Calculated properties

With r²SCAN, we obtain for Pd5AuP2 [Immm] a unit cell volume of 249.1 Å³ and a number of formula units Z of 2.
With HSEsol, we obtain for TaRh3 [P6_3/mmc, no. 194] a unit cell volume (8 atoms) of 111.6 Å³ and a volume per atom of 13.95 Å³.
With r²SCAN, we obtain for NiRhF6 [P-31c, no. 163] a unit-cell volume of 182.6 Å³ and a number of atoms in the cell of 16.
Calculations on CaNiPCl [I-4m2, no. 119] with MACE-MPA-0 (machine-learned potential) yield a unit-cell volume (16 atoms) of 340.4 Å³.
With r²SCAN-L, we obtain for ZnZr4N5 [P2/m, no. 10] a cell volume V of 279.4 Å³ and a number of formula units Z of 2.
With r²SCAN, we obtain for MgSc2N [R-3m, no. 166] a unit-cell volume (hexagonal axes, Z = 3) of 212.2 Å³.
With GGA-PBE, we obtain for Heusler Co2ZrSn [Fm-3m, no. 225] a unit-cell volume of 248.8 Å³ and a number of atoms in the cell of 16.
Calculations on TbCoC2 [Amm2, no. 38] with r²SCAN yield a cell volume V of 96.00 Å³ and a number of atoms in the cell of 8.
Calculations on BaSrCa2F8 [P2/m, no. 10] with SevenNet-0+D3(BJ) (machine-learned potential) yield a unit-cell volume of 191.6 Å³ and a number of formula units Z of 1.
With r²SCAN, at 300 K with vibrations, we obtain for beta-Mg2Si a unit cell volume (12 atoms) of 258.5 Å³.
Calculations on Ta2Ni2AlIn [P-4m2, no. 115] with GGA-PBEsol yield a unit cell volume (6 atoms) of 98.39 Å³.
Calculations on MnRuBi4 [P2/m, no. 10] with r²SCAN yield a unit cell volume of 155.8 Å³ and a number of formula units Z of 1.
With r²SCAN, we obtain for BaPt2In2 [I4/mmm, no. 139] a unit cell volume of 243.0 Å³, a number of atoms in the cell of 10 and a volume per atom of 24.30 Å³.
Calculations on Li2MnF4 [Cmmm, no. 65] with r²SCAN+U yield a unit cell volume of 154.7 Å³, a number of formula units Z of 2 and a volume per atom of 11.05 Å³.
Calculations on SrO [P63/mmc] with AM05 yield a unit cell volume of 80.44 Å³ and a number of atoms in the cell of 4.
With r²SCAN, we obtain for Ni5Ag3 [Fmmm, no. 69] a unit cell volume of 418.7 Å³ and a number of atoms in the cell of 32.
Calculations on La2O2Se [P-3m1, no. 164] with PET-OMAD-S (machine-learned potential) yield a volume of the unit cell (5 atoms) of 101.8 Å³ and a volume per atom of 20.35 Å³.
Calculations on Sc9Re12Ru8N6 [P312, no. 149] with r²SCAN yield a unit-cell volume (35 atoms) of 488.2 Å³.
With GGA-PBEsol, we obtain for Mg3STe2 [Imm2] (remark: doubtful: it relaxed to a cell whose proportions differ from the given one's by over 8%) a unit cell volume (Z = 2) of 351.3 Å³.
With MACE-MPA-0 (machine-learned potential), we obtain for CuFeZr2O6 [R3, no. 146] a volume of the unit cell (hexagonal axes) of 365.5 Å³ and a number of atoms in the cell of 30.
With r²SCAN+rVV10, we obtain for La4CoC [P2/m, no. 10] a unit-cell volume (6 atoms) of 173.7 Å³ and a volume per atom of 28.95 Å³.
With r²SCAN, we obtain for Li3AgY4Se8 [P-3m1] a conventional cell volume of 378.3 Å³, a number of atoms in the cell of 16 and a volume per atom of 23.65 Å³.
Calculations on Mg4SiGeO8 [F-43m, no. 216] with SCAN (remark: doubtful: the pseudopotential, basis or grid may have caused an error) yield a unit cell volume of 540.0 Å³ and a number of atoms in the cell of 56.
With r²SCAN, we obtain for Co4Pt [P6_3/mmc, no. 194] a unit cell volume of 119.9 Å³ and a number of formula units Z of 2.
With PET-MAD-S 1.6 (machine-learned potential), we obtain for ordered GaP0.5Sb0.5 [R3m, no. 160] a unit-cell volume (hexagonal axes) of 293.2 Å³, a number of atoms in the cell of 12 and a volume per atom of 24.43 Å³.
With GGA-PBEsol, we obtain for Ti3VC3N [Cm, no. 8] a cell volume (Z = 2) of 150.9 Å³.
With SevenNet-0+D3(BJ) (machine-learned potential), we obtain for PbZrBr6 [P312] a conventional cell volume (Z = 1) of 269.2 Å³.
Calculations on Rb2SnO2F2 [I4/mmm, no. 139] with r²SCAN+rVV10 yield a volume of the conventional unit cell (14 atoms) of 231.4 Å³.
With r²SCAN, we obtain for TiCu3Au2 [P-62m, no. 189] a conventional cell volume of 86.52 Å³ and a number of atoms in the cell of 6.
Calculations on RhMoTe4 [C2/m, no. 12] with r²SCAN+D4 yield a conventional cell volume of 601.4 Å³ and a number of atoms in the cell of 24.
Calculations on CSi3 [P-4m2] with PET-OMAD-S (machine-learned potential) yield a volume of the conventional unit cell of 58.38 Å³, a number of formula units Z of 1 and a volume per atom of 14.60 Å³.
Calculations on In2SiSe [I-42d, no. 122] with r²SCAN yield a unit cell volume of 463.0 Å³ and a number of atoms in the cell of 16.